formula & space group & theory & remark & result \\
\hline
AuInGeS4 & I-4 & r²SCAN & - & volume of the unit cell 337.5 Å³; number of atoms in the cell 14; volume per atom 24.10 Å³ \\
B2 ScCu & Pm-3m & GGA-PBE & - & unit-cell volume (Z = 1) 34.79 Å³ \\
PtSi & P213 & r²SCAN & - & conventional cell volume 120.0 Å³; number of atoms in the cell 8 \\
La3YIr2 & C2/m & r²SCAN & - & conventional cell volume (24 atoms) 751.9 Å³; volume per atom 31.33 Å³ \\
Ta2GeTe & Imm2 & CHGNet 0.3.0 (machine-learned potential) & doubtful: it relaxed to a cell whose proportions differ from the given one's by over 8% & conventional cell volume (Z = 2) 164.8 Å³ \\
NH4NO3-II & - & r²SCAN+rVV10 & - & unit cell volume 146.2 Å³; number of formula units Z 2 \\
Lu2Cu2In & P4/mbm & r²SCAN & - & conventional cell volume 196.6 Å³; number of formula units Z 2 \\
KSrBi & Pnma & r²SCAN+rVV10 & - & cell volume V (12 atoms) 492.5 Å³; volume per atom 41.04 Å³ \\